Computed values

We ran r²SCAN with spin–orbit coupling on free carriers (electrons) in AgSb(PO4)2 [P-3] and found that its Seebeck coefficient at 300 K (doping 1e+18 per cm³) is -415 μV/K, its Seebeck coefficient at 300 K (doping 1e+19 per cm³) is -223 μV/K and its Seebeck coefficient at 300 K (doping 1e+20 per cm³) is -75 μV/K. When free carriers (electrons) in fluorite-type strontium difluoride is calculated with r²SCAN with spin–orbit coupling, the Seebeck coefficient at 300 K (doping 1e+18 per cm³) is -412 μV/K, the Seebeck coefficient at 300 K (doping 1e+19 per cm³) is -220 μV/K and the Seebeck coefficient at 300 K (doping 1e+20 per cm³) is -72 μV/K. When free carriers (electrons) in Sr4BiAsO [I4mm] is calculated with r²SCAN with spin–orbit coupling, the Seebeck coefficient at 300 K (doping 1e+18 per cm³) is -351 μV/K, the Seebeck coefficient at 300 K (doping 1e+19 per cm³) is -168 μV/K and the Seebeck coefficient at 300 K (doping 1e+20 per cm³) is -54 μV/K. We ran r²SCAN with spin–orbit coupling on positive charge carriers (holes) in NaSmS2 [R-3m] and found that its Seebeck coefficient at 300 K (doping 1e+18 per cm³) is 615 μV/K, its Seebeck coefficient at 300 K (doping 1e+19 per cm³) is 420 μV/K, its Seebeck coefficient at 300 K (doping 1e+20 per cm³) is 240 μV/K and its Seebeck coefficient at 300 K (doping 1e+21 per cm³) is 90 μV/K. We ran r²SCAN with spin–orbit coupling on positive charge carriers (holes) in Sr3AlAs3 [Cmce] (remark: The undoped crystal's own electrons and holes change the coefficient by 10 μV/K or more up to 10¹⁸ per cm³ at 900 K, and the second set's often at heavier doping and lower temperature too. Those values hang on the gap, and on giving electrons and holes the same relaxation time. r2SCAN usually makes a gap too narrow. HSE06 gives these bands a gap of 1.52 eV) and found that its Seebeck coefficient at 300 K (doping 1e+18 per cm³) is 523 μV/K, its Seebeck coefficient at 300 K (doping 1e+19 per cm³) is 329 μV/K, its Seebeck coefficient at 300 K (doping 1e+20 per cm³) is 162 μV/K and its Seebeck coefficient at 300 K (doping 1e+21 per cm³) is 59 μV/K. We ran r²SCAN with spin–orbit coupling on positive charge carriers (holes) in hexagonal GST147 (remark: The undoped crystal's own electrons and holes change the coefficient by 10 μV/K or more up to 10¹⁸ per cm³ at 300 K, up to 10¹⁹ at 600 K and up to 10²⁰ at 900 K, and the second set's often at heavier doping and lower temperature too. Those values hang on the gap, and on giving electrons and holes the same relaxation time. r2SCAN usually makes a gap too narrow. HSE06 gives these bands a gap of 0.10 eV) and found that its Seebeck coefficient at 300 K (doping 1e+19 per cm³) is 129 μV/K and its Seebeck coefficient at 300 K (doping 1e+20 per cm³) is 115 μV/K. We ran HSE06 with spin–orbit coupling on free carriers (electrons) in K2Au2P2Se6 [C2/m] and found that its Seebeck coefficient at 300 K (doping 1e+18 per cm³) is -426 μV/K, its Seebeck coefficient at 300 K (doping 1e+19 per cm³) is -234 μV/K, its Seebeck coefficient at 300 K (doping 1e+20 per cm³) is -85 μV/K and its Seebeck coefficient at 300 K (doping 1e+21 per cm³) is -25 μV/K. When free carriers (electrons) in Sr4RhTaO8 [Cmmm] is calculated with HSE06 with spin–orbit coupling, the Seebeck coefficient at 300 K (doping 1e+18 per cm³) is -511 μV/K, the Seebeck coefficient at 300 K (doping 1e+19 per cm³) is -313 μV/K, the Seebeck coefficient at 300 K (doping 1e+20 per cm³) is -119 μV/K and the Seebeck coefficient at 300 K (doping 1e+21 per cm³) is -24 μV/K. When free carriers (electrons) in Zn3BeSe4 [P-43m] is calculated with r²SCAN with spin–orbit coupling, the Seebeck coefficient at 300 K (doping 1e+18 per cm³) is -263 μV/K, the Seebeck coefficient at 300 K (doping 1e+19 per cm³) is -100 μV/K and the Seebeck coefficient at 300 K (doping 1e+20 per cm³) is -26 μV/K. When free carriers (electrons) in TlTbSe2 [R-3m] is calculated with r²SCAN with spin–orbit coupling, the Seebeck coefficient at 300 K (doping 1e+18 per cm³) is -648 μV/K, the Seebeck coefficient at 300 K (doping 1e+19 per cm³) is -451 μV/K, the Seebeck coefficient at 300 K (doping 1e+20 per cm³) is -257 μV/K and the Seebeck coefficient at 300 K (doping 1e+21 per cm³) is -99 μV/K. We ran r²SCAN with spin–orbit coupling on positive charge carriers (holes) in holmium(III) nitride [Fm-3m] (remark: The undoped crystal's own electrons and holes change the coefficient by 10 μV/K or more up to 10¹⁹ per cm³ at 600 K and up to 10²⁰ at 900 K, and the second set's often at heavier doping and lower temperature too. Those values, of which some even have their sign reversed, hang on the gap, and on giving electrons and holes the same relaxation time. r2SCAN usually makes a gap too narrow. In the DFT code and without spin-orbit coupling, HSE06 gives these bands a gap of 0.89 eV) and found that its Seebeck coefficient at 300 K (doping 1e+18 per cm³) is 468 μV/K, its Seebeck coefficient at 300 K (doping 1e+19 per cm³) is 275 μV/K, its Seebeck coefficient at 300 K (doping 1e+20 per cm³) is 118 μV/K and its Seebeck coefficient at 300 K (doping 1e+21 per cm³) is 50 μV/K. When positive charge carriers (holes) in ScTiTaO6 [P4_2nm] is calculated with r²SCAN with spin–orbit coupling, the Seebeck coefficient at 300 K (doping 1e+18 per cm³) is 587 μV/K, the Seebeck coefficient at 300 K (doping 1e+19 per cm³) is 389 μV/K, the Seebeck coefficient at 300 K (doping 1e+20 per cm³) is 199 μV/K and the Seebeck coefficient at 300 K (doping 1e+21 per cm³) is 56 μV/K.